Computed values

According to r2SCAN+D4, antimony telluroiodide [C2/m, #12] has a ΔE for I(s) release of 0.57 eV atom⁻¹.